Calculated properties

Compound  Functional  Remark  Bulk static ε$_{zz}$ of the film material (z along the film normal)  Clamped-ion bulk permittivity of the film material in the film thickness direction
cubic BaF$_2$ (110)/HfS$_2$ monolayer interface  r2SCAN+rVV10  this method missed its lab check  7.33  2.30